{"formula": "Ni3Zn3Sn2", "sg": "Pmm2", "xc": "MACE-MPA-0 (machine-learned potential)", "volume of the unit cell [Å³]": 119.4, "number of atoms in the cell": 8}
{"formula": "Sr₂BiTaO₆", "sg": "Fm3̄m", "xc": "HSE06", "volume of the unit cell (40 atoms) [Å³]": 613.4, "volume per atom [Å³]": 15.33}
{"formula": "MnAuNiIn", "sg": "P-43m", "xc": "PBEsol", "volume of the unit cell (Z = 4) [Å³]": 247.0}
{"formula": "KNaRuOsO6", "sg": "R-3", "xc": "r2SCAN+rVV10", "volume of the unit cell (hexagonal axes, Z = 18) [Å³]": 2318}
{"formula": "TlGdMg₂O₅", "sg": "Cmcm", "xc": "r2SCAN", "volume of the unit cell [Å³]": 430.6, "number of atoms in the cell": 36, "volume per atom [Å³]": 11.96}
{"formula": "ZrCr2Se", "sg": "Cmcm", "xc": "PBEsol", "remark": "not the ground state; doubtful", "volume of the unit cell (16 atoms) [Å³]": 238.6, "volume per atom [Å³]": 14.91}
{"formula": "HfZrCl₄Br₄", "sg": "P2", "xc": "BEEF-vdW", "volume of the unit cell [Å³]": 338.6, "number of formula units Z": 1}
{"formula": "RbScSbH", "sg": "P3m1", "xc": "HSE06", "volume of the unit cell [Å³]": 126.8, "number of atoms in the cell": 4}
{"formula": "Ga₂BN₂P", "sg": "Imm2", "xc": "r2SCAN", "volume of the unit cell [Å³]": 139.6, "number of formula units Z": 2, "volume per atom [Å³]": 11.64}
{"formula": "CuAu₄", "sg": "C2/m", "xc": "r2SCAN", "volume of the unit cell (Z = 2) [Å³]": 164.3}
{"formula": "rock-salt indium nitride", "xc": "r2SCAN", "volume of the unit cell (8 atoms) [Å³]": 100.9}
{"formula": "RbBaMg3As3", "sg": "P4/nmm", "xc": "r2SCAN+rVV10", "volume of the unit cell (Z = 2) [Å³]": 422.6}
{"formula": "vacancy-ordered double perovskite rubidium hexabromostannate", "sg": "Fm3̄m", "xc": "MACE-MPA-0+D3(BJ) (machine-learned potential)", "volume of the unit cell (36 atoms) [Å³]": 1214}
{"formula": "β-brass (CuZn)", "sg": "Pm3̄m", "xc": "LDA", "volume of the unit cell [Å³]": 23.47, "number of atoms in the cell": 2}
{"formula": "Ta₄Mo", "sg": "R3̄m", "xc": "optB86b-vdW", "volume of the unit cell (hexagonal axes) [Å³]": 260.8, "number of formula units Z": 3, "volume per atom [Å³]": 17.39}
{"formula": "Fe₂Pt", "sg": "Fd3̄m", "xc": "r2SCAN", "volume of the unit cell [Å³]": 311.0, "number of formula units Z": 8}